Simulation summary

Calculations on ordered Ta0.5Nb0.5B2 in No. 47 with r2SCAN yield a unit-cell volume of 55.02 Å³ and a number of atoms in the cell of 6.
Calculations on titanium tritelluride in No. 11 with rev-vdW-DF2 yield a volume of the conventional unit cell (Z = 2) of 215.2 Å³.
Calculations on BiMnSe2I in No. 12 with r2SCAN+rVV10 yield a cell volume (Z = 4) of 547.4 Å³.
Calculations on Ba3BiSnO4 in No. 1 with r2SCAN yield a unit cell volume of 455.0 Å³, a number of formula units Z of 2 and a volume per atom of 25.28 Å³.
Calculations on gold diantimonide in No. 205 with PBE yield a volume of the conventional unit cell of 311.7 Å³ and a number of formula units Z of 4.
Calculations on Cs4Cu2Cd5S8 in C2 with r2SCAN yield a unit cell volume of 1081 Å³ and a number of atoms in the cell of 38.
Calculations on AlV3O9 in No. 15 with r2SCAN+U yield a unit cell volume of 756.1 Å³, a number of formula units Z of 4 and a volume per atom of 14.54 Å³.
With r2SCAN+U, we obtain for BeMoO4 in I-4 a volume of the conventional unit cell of 227.5 Å³ and a number of atoms in the cell of 12.
Calculations on CuScO2 in P-6m2 with SevenNet-0 (machine-learned potential) yield a conventional cell volume (4 atoms) of 50.94 Å³.
With MACE-MPA-0 (machine-learned potential), we obtain for Pb3GeO4 in I4mm a unit-cell volume (16 atoms) of 331.6 Å³.
With PBE, we obtain for Fe5Co3Pt2 in No. 123 a volume of the conventional unit cell (Z = 1) of 126.0 Å³.
Calculations on ScTiHf2Pd12 in No. 139 with r2SCAN yield a conventional cell volume of 495.6 Å³ and a number of formula units Z of 2.
With r2SCAN, we obtain for Pd4Ga3 in No. 148 a unit cell volume (hexagonal axes, Z = 6) of 624.5 Å³.
With HSE06, we obtain for Cu10InSn in No. 12 a unit cell volume (24 atoms) of 325.9 Å³.
With r2SCAN+rVV10, we obtain for ScVMoO7 in No. 2 a conventional cell volume of 302.2 Å³ and a number of formula units Z of 2.
Calculations on Al2SeS in No. 160 with PBEsol+D3(BJ) yield a unit-cell volume (hexagonal axes) of 267.9 Å³ and a number of formula units Z of 3.